First-principles data

According to r²SCAN+rVV10, HfRu(110) (Pm-3m)/TiO2(101) (I41/amd) has a d_min (film–substrate) of 1.98 Å and an interfacial dipole of -0.58 eV.
According to r²SCAN+rVV10, Cmcm ZrSi(001) on P-62m TaN(10-10), fit 2 has a d_min (film–substrate) of 2.13 Å.
At the r²SCAN+rVV10 level, Ti2AlN(0001) (P63/mmc)/Cu3TaS4(110) (P-43m) shows a d_min (film–substrate) of 2.34 Å and an interfacial dipole of 1.32 eV.
According to r²SCAN+rVV10, Cr3C(010) (Pnma)/AlN(10-10) (P63mc) has a d_min (film–substrate) of 1.89 Å and an interfacial dipole of 0.720 eV.
At the r²SCAN+rVV10 level, Pt(100) (Fm-3m)/AlGaN2(010) (Pmc21) [wurtzite (10-10)] shows a d_min (film–substrate) of 2.06 Å and an interfacial dipole of 0.753 eV.
At the r²SCAN+rVV10 level, Ti(0001) (P63/mmc)/InSe(0001) (P-6m2) shows a d_min (film–substrate) of 2.48 Å and an interfacial dipole of -0.704 eV.
According to r²SCAN+rVV10, In(110) (I4/mmm)/SiC(110) (F-43m) has a d_min (film–substrate) of 2.27 Å and an interfacial dipole of -0.97 eV.
According to r²SCAN+rVV10, InGaSb2(001) (P-4m2) [zincblende (100)]/ZnSnSb2(100) (I-42d), fit 3 has a closest approach of atoms across the junction of 2.64 Å.
At the r²SCAN+rVV10 level, Zn2SnO4(001) (Imma) [spinel (100)]/Cu2CdSiTe4(001) (I-42m) shows a d_min (film–substrate) of 1.90 Å.
At the r²SCAN+rVV10 level, AlP(111)B (F-43m)/YCuS2(001) (Pnma), fit 2 shows a d_min (film–substrate) of 2.26 Å.
At the r²SCAN+rVV10 level, I-4 Ni3P(100) on P42/mnm TiO2(100), fit 2 shows a d_min (film–substrate) of 1.82 Å and an interfacial dipole of -0.693 eV.
At the r²SCAN+rVV10 level, SiO2(10-10) (P3221)/Ca2Al2O5(010) (Ima2) shows a d_min (film–substrate) of 1.61 Å.
According to r²SCAN+rVV10, TiIr3(100) (Pm-3m)/GaN(11-20) (P63mc) has a d_min (film–substrate) of 1.92 Å and an interfacial dipole of 0.341 eV.
According to r²SCAN+rVV10, Pnma Co2Si(100) on P-1 CaGe2O5(10-1) has a d_min (film–substrate) of 1.86 Å and an interfacial dipole of -2.18 eV.
According to r²SCAN+rVV10, P3221 SiO2(01-11) on P42/mnm TiO2(100) has a d_min (film–substrate) of 1.65 Å.
According to r²SCAN+rVV10, P63/mmc Co(0001) on Fm-3m LaP(100) has a d_min (film–substrate) of 2.30 Å and an interfacial dipole of 1.46 eV.
According to r²SCAN+rVV10, Mg(0001) (P63/mmc)/BaZrO3(100) (Pm-3m) has a d_min (film–substrate) of 2.14 Å and an interfacial dipole of 1.75 eV.
At the r²SCAN+rVV10 level, Fm-3m YP(100) on C2/c Ba2ZnO3(001) shows a d_min (film–substrate) of 2.19 Å and an interfacial dipole of 1.56 eV.
According to r²SCAN+rVV10, Fm-3m Rb2Se(110) on I4mm Pb2ZrTiO6(100) [perovskite (110)] has a d_min (film–substrate) of 2.65 Å.
At the r²SCAN+rVV10 level, PtSb(10-10) (P63/mmc)/Li2Se(111) (Fm-3m) shows a d_min (film–substrate) of 2.75 Å and an interfacial dipole of 0.865 eV.
According to r²SCAN+rVV10, ZrC(100) (Fm-3m)/ZnS(100) (F-43m) has a d_min (film–substrate) of 2.01 Å and an interfacial dipole of -0.845 eV.
According to r²SCAN+rVV10, TiN(100) (Fm-3m)/AlGa3N4(010) (Cm) [wurtzite (11-20)] has a d_min (film–substrate) of 2.00 Å and an interfacial dipole of -1.18 eV.
According to r²SCAN+rVV10, Pt2B(10-10) (P63/mmc)/ZnSe(110) (F-43m), fit 2 has a d_min (film–substrate) of 2.06 Å and an interfacial dipole of 0.508 eV.
At the r²SCAN+rVV10 level, BaSrTi2O6(100) (I4mm) [perovskite (110)]/BiAlO3(11-20) (R3c) shows a d_min (film–substrate) of 1.86 Å.
At the r²SCAN+rVV10 level, TiW(110) (Fd-3m) [bcc (110)]/BaSrTi2O6(100) (I4mm) [perovskite (110)] shows a d_min (film–substrate) of 2.05 Å and an interfacial dipole of 0.81 eV.
According to r²SCAN+rVV10, HfB2(10-11) (P6/mmm)/BeS(110) (F-43m) has a d_min (film–substrate) of 1.93 Å and an interfacial dipole of -0.25 eV.
According to r²SCAN+rVV10, Nb(110) (Im-3m)/SrZrO3(001) (Pnma) has a d_min (film–substrate) of 2.09 Å and an interfacial dipole of 2.09 eV.
According to r²SCAN+rVV10, Co2FeAl(110) (Fm-3m)/PbZrO3(001) (Pbam) has a d_min (film–substrate) of 1.87 Å and an interfacial dipole of 1.67 eV.
At the r²SCAN+rVV10 level, TaN(11-20) (P-6m2)/CaGe2O5(10-1) (P-1) shows a d_min (film–substrate) of 1.97 Å and an interfacial dipole of -1.48 eV.
According to r²SCAN+rVV10, Ba3P4(100) (Fdd2)/Sc2O2S(0001) (P63/mmc) has a d_min (film–substrate) of 2.40 Å.
At the r²SCAN+rVV10 level, CaSnF6(11-20) (R-3)/6H SiC(10-10), fit 3 shows a d_min (film–substrate) of 1.62 Å.
According to r²SCAN+rVV10, HfSi(001) (Pnma)/PbTiO3(100) (P4mm) has a d_min (film–substrate) of 1.78 Å and an interfacial dipole of 0.296 eV.